Simulation summary

compound, symmetry, system, theory, remark, result
Co2PdNi3, P2/m, -, BLYP+SOC, -, density of states within about 0.2 eV of the Fermi energy 1.147 states/eV per atom; maximum spin magnetic moment on a single atom 1.722 μ_B; highest atom-resolved orbital moment m_L in absolute value 0.078 μ_B
CsTiI3 (cesium titanium iodide), "P6_3/mmc, #194", -1% isotropic strain within the (10-10) plane, r2SCAN, "doubtful: the cells may be in different spin or electronic states, so their differences needn't come from the stated change", density of states within about 0.2 eV of the Fermi energy 0.497 states/eV per atom
Sc4C3P, R-3m, -, r2SCAN, -, density of states within about 0.2 eV of the Fermi energy 0.550 states/eV per atom; Hill-averaged shear modulus G_H 66.26 GPa; modulus of elasticity (Hill average) 170.8 GPa; second-order elastic constant C11 228.7 GPa; second-order elastic constant C12 91.57 GPa; second-order elastic constant C13 96.74 GPa
intermetallic Mo2Au, "I4/mmm, #139", pressure: 10 GPa, LAK, -, density of states within about 0.2 eV of the Fermi energy 0.623 states/eV per atom; mean Fermi speed 5.989 10⁵ m/s
intermetallic LaZnAl, "P4/nmm, #129", -, WC, -, density of states within about 0.2 eV of the Fermi energy 0.851 states/eV per atom
intermetallic Ta2Li, "P2_1/m, #11", pressure: 10 GPa, LDA, -, density of states within about 0.2 eV of the Fermi energy 0.811 states/eV per atom
NbRh5, -, "(100) film, about 8 Å thick, with Mo for the outermost Nb", HSE06, -, density of states within about 0.2 eV of the Fermi energy 0.803 states/eV per atom
LaYFe2CSi2, "Cm, #8", "[010] axis strained by +2.4%, remaining dimensions unchanged", WC, -, density of states within about 0.2 eV of the Fermi energy 0.471 states/eV per atom
Pt3Sb2 (platinum antimonide), "Ibam, #72", "(110) face, 22.3 Å thick film", LDA, -, density of states within about 0.2 eV of the Fermi energy 0.362 states/eV per atom
Ag3BiS4 (silver bismuth sulfide), "I-42m, #121", in the unit cell of Ag3BiSe4, r²SCAN+SOC, -, density of states within about 0.2 eV of the Fermi energy 0.407 states/eV per atom
HfB (hafnium boride), "Cmcm, #63", "(100) face, 10.5 Å thick film", r²SCAN+SOC, -, density of states within about 0.2 eV of the Fermi energy 0.407 states/eV per atom
YScZn6, P4/mmm, -, optB88-vdW, -, density of states within about 0.2 eV of the Fermi energy 0.328 states/eV per atom
intermetallic YAgGa2Al, "I-4m2, #119", -, LDA, -, density of states within about 0.2 eV of the Fermi energy 0.201 states/eV per atom
intermetallic HfZrMn4, "F-43m, #216", ↑↑↓↓ spin order, WC, -, density of states within about 0.2 eV of the Fermi energy 1.599 states/eV per atom
intermetallic V4Mn, "R-3m, #166", -, EV93, -, density of states within about 0.2 eV of the Fermi energy 1.074 states/eV per atom
Ni3GaTe2 (nickel gallium telluride), -, "nanosheet, two monolayers stacked with a 180° twist, tellurium above tellurium", r²SCAN+rVV10, -, density of states within about 0.2 eV of the Fermi energy 0.590 states/eV per atom; bilayer E_bind per unit area 0.287 J/m^2
BaPt2B2C, "I4/mmm, #139", -, LDA, -, density of states within about 0.2 eV of the Fermi energy 0.163 states/eV per atom
intermetallic TaNi6Cd, "P4/mmm, #123", in the unit cell of TaNi6In, MS0, -, density of states within about 0.2 eV of the Fermi energy 0.831 states/eV per atom
intermetallic TaWRu4Rh2, "P4/mmm, #123", -, HSE06, -, density of states within about 0.2 eV of the Fermi energy 0.633 states/eV per atom
TaIrCo4, F-43m, -, r2SCAN, -, density of states within about 0.2 eV of the Fermi energy 0.931 states/eV per atom; electron spin polarization in an energy window around E_F -57.93 %; maximum spin magnetic moment on a single atom 1.928 μ_B
intermetallic CdLaYAl, "F-43m, #216", -, SCAN, -, density of states within about 0.2 eV of the Fermi energy 0.740 states/eV per atom; mean Fermi speed 3.473 10⁵ m/s
intermetallic Ir2PtAl3, "Cmmm, #65", -, OFR2, "doubtful: the average over energy may be far from the value at the Fermi level itself, and can even change the other way", density of states within about 0.2 eV of the Fermi energy 0.193 states/eV per atom
intermetallic Ti3Fe2Zn, "P4/mmm, #123", -, HSE06, -, density of states within about 0.2 eV of the Fermi energy 0.172 states/eV per atom; Hill-averaged shear modulus G_H 115.6 GPa; modulus of elasticity (Hill average) 284.5 GPa; second-order elastic constant C11 347.3 GPa; second-order elastic constant C12 80.66 GPa; second-order elastic constant C13 116.9 GPa
Co3NCl2I, "Pm, #6", -, r²SCAN+rVV10, doubtful: two programs disagree under rVV10, density of states within about 0.2 eV of the Fermi energy 0.183 states/eV per atom; electron spin polarization in an energy window around E_F 65.85 %
Sc2CuIn, P4/mmm, -, HSE06, -, density of states within about 0.2 eV of the Fermi energy 0.470 states/eV per atom; mean Fermi speed 4.949 10⁵ m/s
intermetallic GdIr2Ga2, "I4/mmm, #139", uniaxial strain ∥ [001]: -1%, PBEsol+U, -, density of states within about 0.2 eV of the Fermi energy 0.463 states/eV per atom; electron spin polarization in an energy window around E_F -7.72 %; maximum spin magnetic moment on a single atom 6.925 μ_B
intermetallic VZnGa2, -, "film, in (100) orientation,, ~9 Å thick, outermost V replaced by Nb", r2SCAN, -, density of states within about 0.2 eV of the Fermi energy 0.517 states/eV per atom; electron spin polarization in an energy window around E_F -24.67 %; maximum spin magnetic moment on a single atom 1.732 μ_B
intermetallic Pt3Ag7, -, "film, in (110) orientation,, thickness ≈ 9 Å, indexed as {111} in the underlying cubic cell, Hg substituted for the outermost Ag", HSE06, doubtful, density of states within about 0.2 eV of the Fermi energy 0.357 states/eV per atom
CaCdGa3, I-4m2, -, r2SCAN, -, density of states within about 0.2 eV of the Fermi energy 0.204 states/eV per atom
La3Se4 (lanthanum selenide), "R-3m, #166", -, SOGGA, -, density of states within about 0.2 eV of the Fermi energy 0.336 states/eV per atom
CuSe2 (copper selenide), "P6_3/mmc, #194", -, BLYP, -, density of states within about 0.2 eV of the Fermi energy 0.583 states/eV per atom
intermetallic TiTaNbIr, "F-43m, #216", -, HSE06, -, density of states within about 0.2 eV of the Fermi energy 0.687 states/eV per atom; mean Fermi speed 4.149 10⁵ m/s